Simulation summary

Zr8C2O (C2/m) was studied in r2SCAN meta-GGA, where its unscreened free-carrier plasma energy ħω_p equals 2.42 eV, its unscreened plasma energy (minimum over polarisation directions) equals 2.00 eV, its energy of the lowest plasmon mode equals 16.97 eV, its solar-weighted absorptance of an optically thick sample equals 46 %, its luminous transmittance of a 10 nm thick film equals 26 % and its width of the hyperbolic frequency range equals 0.00 eV.

Within r²SCAN+rVV10, Cu2GaSnTe4 (I-42m, No. 121) is found to have a total DOS at the Fermi energy calculated with SOC of 0.33 per eV per atom.

Sb2Se (Cmm2, No. 35) was studied in r²SCAN+rVV10, where its reflection dip wavelength λ_dip equals 690 nm and its dip reflectivity R_dip equals 59 %.

K3InSe3 (C2/m, No. 12) was studied in r²SCAN+rVV10, where its K 3p PDOS per atom integrated over occupied states equals 6.0, its centroid of the occupied K 3p PDOS (E_VBM = 0) equals -13.18 eV, its In 5s PDOS per atom integrated over occupied states equals 1.0, its centroid of the occupied In 5s PDOS (E_VBM = 0) equals -5.41 eV, its In 5p PDOS per atom integrated over occupied states equals 1.7 and its Se 4p PDOS per atom integrated over occupied states equals 5.0.

Within r²SCAN+rVV10, Zr2AsSe2 (R-3m, No. 166) is found to have a ⟨q_Bader⟩(Zr) of 1.84 e, a ⟨q_Bader⟩(As) of -1.69 e and a ⟨q_Bader⟩(Se) of -1.00 e.

The (01-12) surface of Rb4CaBr6 (R-3c) (ending in half a plane of Rb over Br, from the bulk band edges) was studied in r²SCAN+rVV10, where its VBM depth below vacuum equals 5.23 eV.

Within DFT (PBEsol), AgCu2Sn5 (Cm, No. 8) is found to have a calculated VBM–CBM gap of 0.00 eV.

NiPdPtZn (I-4m2) was studied in r2SCAN meta-GGA, where its imaginary part of the interband dielectric function at 3 eV equals 12 and its imaginary part of the interband dielectric function at 5 eV equals 5.6.

Within r2SCAN meta-GGA, MoRu3Al2 (Cmmm, No. 65) is found to have a crystal density of 9.084 g cm⁻³, an average distance from each atom to its closest neighbor of 2.610 Å, an a of 4.282 Å, a unit-cell edge length b of 12.77 Å, a c-axis length of 3.029 Å and an average of the 8 shortest interatomic distances from the Mo site of 2.613 Å.

Within r2SCAN meta-GGA, Ba3SnSb2O9 (P-3m1, No. 164) is found to have a ρ × λ (worst axis) of 57.1 ×10⁻¹⁶ Ω m².

Within r2SCAN meta-GGA, the (102) facet of FeCuAl (P4/nmm, No. 129) is found to have a specific surface energy of 1.88 J/m2.

beta-TaNO (P2_1/c, No. 14) (+0.75% shear, axes [001] and [010]) was studied in HSE06 hybrid DFT, where its average distance from each atom to its closest neighbor equals 2.022 Å, its shortest Ta–X distance (X in the first shell) equals 2.007 Å and its maximum first-shell bond length around tantalum equals 2.170 Å.